Calculated properties

Al5Ag2 in No. 12 was studied in r2SCAN+rVV10, where its unit cell volume equals 229.6 Å³ and its number of formula units Z equals 2.

Within GGA-PBE, orthorhombic perovskite GaLaO3 is found to have a cell volume V of 245.3 Å³, a number of atoms in the cell of 20 and a volume per atom of 12.26 Å³.

monoclinic Cr3Te4 was studied in GGA-PBEsol, where its volume of the unit cell equals 322.4 Å³, its number of formula units Z equals 2 and its volume per atom equals 23.03 Å³.

ZrNbSr2S2O4 in No. 87 was studied in AM05, where its conventional cell volume equals 330.3 Å³ and its number of atoms in the cell equals 20.

Within r²SCAN, ThPb in I41/amd is found to have a unit-cell volume (8 atoms) of 246.2 Å³.

Ge2Sc2Te5 in No. 164 was studied in PET-OMat-S (machine-learned potential), where its unit cell volume equals 271.6 Å³ and its number of atoms in the cell equals 9.

Yb4ScAlSi4 in P4/m was studied in r²SCAN, where its volume of the conventional unit cell equals 211.8 Å³ and its number of atoms in the cell equals 10.

PbO in Fm-3m was studied in GGA-PBEsol, where its unit-cell volume equals 138.8 Å³ and its number of formula units Z equals 4.

Within r²SCAN, SnNi3 in No. 139 is found to have a unit cell volume (Z = 2) of 100.5 Å³.

Tl2U3O14Te2 in No. 2 was studied in r²SCAN, where its cell volume (21 atoms) equals 373.6 Å³ and its volume per atom equals 17.79 Å³.

Within GGA-PBEsol, LiNa2SbSe4 in No. 82 is found to have a conventional cell volume of 425.6 Å³ and a number of formula units Z of 2.

Within r2SCAN+D3(BJ)-ATM, Pd2CuAl in I4/mmm is found to have a unit cell volume (8 atoms) of 107.7 Å³.

CuMg2Ca2 in No. 166 was studied in r²SCAN, where its volume of the unit cell (hexagonal axes) equals 386.9 Å³, its number of atoms in the cell equals 15 and its volume per atom equals 25.79 Å³.

Within r²SCAN, BaZnPO4F in No. 9 is found to have a cell volume V (Z = 4) of 446.7 Å³.

Within GGA-PBEsol, CSi3 in No. 115 is found to have a cell volume V of 58.17 Å³ and a number of atoms in the cell of 4.

ZnMgSe2 in No. 156 was studied in GGA-PBE, where its volume of the conventional unit cell equals 100.8 Å³ and its number of formula units Z equals 1.

Within PET-MAD-S 1.6 (machine-learned potential), WS3 in No. 113 (remark: doubtful) is found to have a cell volume V of 533.4 Å³ and a number of atoms in the cell of 16.

AlPtCo in No. 156 was studied in EAM (force field) (remark: doubtful: it relaxed to a cell whose proportions differ from the given one's by over 8%), where its volume of the unit cell equals 41.70 Å³ and its number of formula units Z equals 1.

Within vdW-DF-cx, Eu3S4 in No. 220 is found to have a unit-cell volume (28 atoms) of 601.2 Å³.

CuVP2S6 in P1 was studied in r2SCAN+rVV10, where its unit cell volume equals 192.7 Å³ and its number of formula units Z equals 1.

Within GGA-PBEsol, GaAgSc in No. 38 is found to have a conventional cell volume of 107.2 Å³ and a number of formula units Z of 2.

GeSnO2 in Cmc21 was studied in LDA, where its cell volume equals 242.5 Å³ and its number of formula units Z equals 4.

half-Heusler SnIrTa was studied in r²SCAN, where its cell volume equals 237.6 Å³ and its number of formula units Z equals 4.

CrCoO4 in No. 82 was studied in r²SCAN, where its unit-cell volume equals 236.9 Å³ and its number of atoms in the cell equals 12.